Simulation summary

* Si2N2O (space group Cmc21), B on Si's site next to a vacancy of O: DFT-HSE06 (remark: shallow levels aren't counted) highest stable charge 1 e, lowest stable charge -1 e